Computed values

Q: What does r2SCAN meta-GGA give for alpha-rhombohedral B (-2.4% (10-10) biaxial strain, out-of-plane dimension fixed) (remark: doubtful)?
A: The m_e* is 1.15 m0.
Experimentally, unstrained B (β-rhombohedral, R-3m) has an electron mass of 4.5 m_e.

Q: What does vdW-DF-cx give for WSeS (#160)?
A: The mass density is 8.67 g cm⁻³.

Q: What does GGA-PBE give for Ni3O2(PO4) (P-3m1)?
A: The maximum on-site magnetic moment is 1.53 Bohr magnetons, the magnetization is 0.01 T, the abs((N_↑ − N_↓)/(N_↑ + N_↓)) at E_F is 4 % and the E(lowest non-FM order) − E(FM) is -152 meV per magnetic atom.

Q: What does GGA-PBEsol give for IrP (P21/c)?
A: The ΔE_f is -0.48 eV per atom.